Computed values

- Y2ScIrGa3Ge2(001) [Amm2, orthorhombic], 2 Ga termination above Ir: r²SCAN vacuum work function 4.6 eV
- intermetallic Fe3Ni2(01-15) [R-3m, rhombohedral]: r²SCAN vacuum work function 4.8 eV
- Fe2GaB2 (iron gallium boride) [Cmmm, orthorhombic], (041) surface plane: r²SCAN vacuum work function 4.6 eV
- intermetallic Sr3Ca3Au4(010) [Amm2, orthorhombic], Sr termination above SrCaAu2: r²SCAN vacuum work function 2.6 eV
- TiCrC [P-62m], (11-20) surface, ending in Cr over 2 Ti: r²SCAN vacuum work function 4.4 eV
- Sc4BBi2 [I4/mmm], (001) surface, ending in Sc over Bi: r²SCAN vacuum work function 3.0 eV
- SmPd2Ge2 (samarium palladium germanide) [I4/mmm, tetragonal], (101) surface plane, Sm termination above Pd: r²SCAN vacuum work function 2.6 eV
- NbNiSi (niobium nickel silicide) [Pnma, orthorhombic], (013) surface plane, no spin: r²SCAN vacuum work function 4.4 eV
- intermetallic LaTi2Ir2(101) [I4/mmm, tetragonal], a half layer of La termination above Ti: r²SCAN vacuum work function 2.9 eV
- B2 ScAl(111) [Pm-3m, cubic]: r2SCAN+rVV10 vacuum work function 4.0 eV
- Hf2NbC3 (hafnium niobium carbide) [P-3m1, trigonal], (10-11) surface plane, a half layer of Nb termination above C: r²SCAN vacuum work function 2.9 eV
- half-Heusler MgNiSb(100), Ni termination above MgSb: r²SCAN vacuum work function 4.0 eV
- intermetallic ScZr2Ni2(100) [P4/mbm, tetragonal], 10.9 Å film: HSE12s vacuum work function 3.8 eV
- BaMgSi (barium magnesium silicide) [P4/nmm, tetragonal], (001) surface plane: r²SCAN vacuum work function 1.6 eV
- SrAg2GeSi(112) [I4mm, tetragonal], Si termination above SrAg2: r²SCAN vacuum work function 4.0 eV
- BaPt3 [R-3m], (11-20) surface, 6.8 Å film: r2SCAN+SOC vacuum work function 3.9 eV